Simulation summary

PBEsol predicts that stephanite (Ag5SbS4) has a conventional cell volume (Z = 4) of 800.3 Å³ and a volume per atom of 20.01 Å³.
HSE06 predicts that InCl (Fm-3m) has a conventional cell volume (8 atoms) of 270.1 Å³.
rev-vdW-DF2 gives Zr2NbMoCl2 (P4mm) a unit-cell volume (Z = 1) of 118.1 Å³.
r²SCAN gives Y4NiBi (P21/m) a conventional cell volume (Z = 2) of 332.8 Å³ and a volume per atom of 27.73 Å³.
LAK gives FrRb2Ag3As2 (R-3m) a unit cell volume (hexagonal axes, 24 atoms) of 790.2 Å³ and a volume per atom of 32.92 Å³.
r²SCAN gives Nb3Mo2Co (P4/mmm) a unit-cell volume (6 atoms) of 95.29 Å³ and a volume per atom of 15.88 Å³.
LDA gives SrNi3Ge2 (P6_3/mmc) a unit-cell volume (Z = 2) of 188.5 Å³ and a volume per atom of 15.71 Å³.
optB88-vdW gives Pd2TiIn (Fm-3m) a unit cell volume of 267.4 Å³ and a number of formula units Z of 4.
PET-OMat-S (machine-learned potential) gives La5Ir2Zn5 (C2/m) a unit cell volume (24 atoms) of 604.0 Å³ and a volume per atom of 25.16 Å³.
r²SCAN+rVV10 gives W4Te5Se3 (Cm) a unit cell volume of 573.9 Å³ and a number of atoms in the cell of 24.
r²SCAN predicts that Ba3Ru2O9 (R-3c) has a volume of the conventional unit cell (hexagonal axes, 84 atoms) of 1206 Å³.
MACE-MPA-0 (machine-learned potential) predicts that LuPdGe (P6_3mc) has a unit-cell volume of 115.0 Å³ and a number of atoms in the cell of 6.